Simulation summary

## Nd14Bi6O15 (space group Immm, No. 71)
r2SCAN+rVV10 results
unit cell volume: 1506 Å³
number of atoms in the cell: 70
volume per atom: 21.52 Å³

## NaAuC2 (space group P4/mmm)
HSE06 hybrid DFT results
conventional cell volume: 74.97 Å³
number of atoms in the cell: 4
volume per atom: 18.74 Å³

## Cr2B (space group I4/mcm)
PET-OMat-S (machine-learned potential) results
unit cell volume (Z = 4): 113.0 Å³

## InAl (space group Pmmn)
HSE06 hybrid DFT results
unit cell volume: 91.72 Å³
number of atoms in the cell: 4